DFT results

According to r²SCAN+U, La2CuPtO6 [P2_1/m] has an E_above_hull of 0.0 meV/atom, a density of 8.33 g/cm³ and a formation energy per atom including spin-orbit coupling of -2.358 eV per atom. According to r²SCAN+rVV10, C18H10Cl2O2S2 [P-1] has an E_above_hull of 218 meV/atom, an atomization energy per atom of 5.30 eV per atom and a density of 1.77 g/cm³. According to r²SCAN+rVV10, InAlSe3 [C2/m] has an E_above_hull of 88 meV/atom, an atomization energy per atom of 3.66 eV per atom and a density of 4.74 g/cm³. According to r²SCAN+U, YCrO3 [C2/c] has an E_above_hull of 53 meV/atom and a density of 5.69 g/cm³. When YCrO3 (perovskite, Pnma) is measured, the density is 5.746 g/cm³ (from unit-cell volume). According to r²SCAN+rVV10, C5H2BrI2N [Pnma] has an E_above_hull of 377 meV/atom, an atomization energy per atom of 4.56 eV per atom, a density of 3.45 g/cm³ and a formation energy per atom including spin-orbit coupling of 0.204 eV per atom. At the r²SCAN+rVV10 level, C10H12N6O [C2/c] shows an E_above_hull of 379 meV/atom, an atomization energy per atom of 4.64 eV per atom and a density of 1.33 g/cm³. At the r²SCAN+rVV10 level, ZnInAlTeSe3 [P1] shows an E_above_hull of 33 meV/atom, an atomization energy per atom of 3.43 eV per atom, a density of 5.05 g/cm³ and a formation energy per atom including spin-orbit coupling of -0.754 eV per atom. According to r2SCAN meta-GGA, CaBi2GaO6 [R3] has an E_above_hull of 100 meV/atom, an atomization energy per atom of 4.41 eV per atom, a density of 7.54 g/cm³ and a formation energy per atom including spin-orbit coupling of -1.664 eV per atom. At the r²SCAN+rVV10 level, NaAgCeCl6 [P-31c] shows an E_above_hull of 9 meV/atom, an atomization energy per atom of 3.73 eV per atom and a density of 3.37 g/cm³. At the r²SCAN+rVV10 level, Ba3GeN [C2/m] shows an E_above_hull of 72 meV/atom, an atomization energy per atom of 3.73 eV per atom and a density of 5.03 g/cm³. At the r²SCAN+rVV10 level, NaNp2Cl8 [P-1] shows an E_above_hull of 44 meV/atom, an atomization energy per atom of 4.22 eV per atom, a density of 4.25 g/cm³ and a formation energy per atom including spin-orbit coupling of -2.250 eV per atom. At the r2SCAN meta-GGA level, Ba2NpO2N2 [I4/mmm] shows an E_above_hull of 0.0 meV/atom, an atomization energy per atom of 5.63 eV per atom, a density of 7.64 g/cm³ and a formation energy per atom including spin-orbit coupling of -2.279 eV per atom. At the r²SCAN+U+rVV10 level, Mn(NH2SO3)2·4H2O [P2_1/c] shows an E_above_hull of 60 meV/atom and a density of 2.22 g/cm³. At the r²SCAN+rVV10 level, C9H12BrNO3S [P-1] shows an E_above_hull of 305 meV/atom, an atomization energy per atom of 4.48 eV per atom and a density of 1.92 g/cm³. At the r2SCAN meta-GGA level, MgNb2Se4 [C2/m] shows an E_above_hull of 35 meV/atom, an atomization energy per atom of 4.66 eV per atom and a density of 5.98 g/cm³. According to r²SCAN+rVV10, Fr2KLaBr6 [Fm-3m] has an E_above_hull of 38 meV/atom, a density of 4.31 g/cm³ and a formation energy per atom including spin-orbit coupling of -2.100 eV per atom. At the r²SCAN+rVV10 level, Rb2NpO2Cl4 [C2/m] shows an E_above_hull of 0.0 meV/atom, an atomization energy per atom of 4.40 eV per atom, a density of 4.21 g/cm³ and a formation energy per atom including spin-orbit coupling of -2.462 eV per atom. At the r²SCAN+rVV10 level, RbYMnSe3 [Cmcm] shows an E_above_hull of 0.0 meV/atom, an atomization energy per atom of 4.46 eV per atom and a density of 4.52 g/cm³. At the r²SCAN+rVV10 level, SrCaZnBi2 [Cmc21] shows an E_above_hull of 0.0 meV/atom, an atomization energy per atom of 3.03 eV per atom, a density of 6.59 g/cm³ and a formation energy per atom including spin-orbit coupling of -0.823 eV per atom. According to r2SCAN meta-GGA, CaCu2SnS4 [I-42m] has an E_above_hull of 93 meV/atom, an atomization energy per atom of 3.97 eV per atom, a density of 3.87 g/cm³ and a formation energy per atom including spin-orbit coupling of -0.851 eV per atom. According to r2SCAN meta-GGA, RbAl3P6O20 [C222_1] has an E_above_hull of 0.0 meV/atom, an atomization energy per atom of 5.64 eV per atom and a density of 2.91 g/cm³. According to r²SCAN+U, Li4TiF7 [Imm2] has an E_above_hull of 27 meV/atom and a density of 2.39 g/cm³. At the r2SCAN meta-GGA level, PaVSiO6 [P312] shows an E_above_hull of 95 meV/atom, an atomization energy per atom of 6.80 eV per atom, a density of 6.82 g/cm³ and a formation energy per atom including spin-orbit coupling of -3.172 eV per atom. At the r²SCAN+rVV10 level, SrSe2 [Pnma] shows an E_above_hull of 73 meV/atom, an atomization energy per atom of 3.97 eV per atom and a density of 5.23 g/cm³.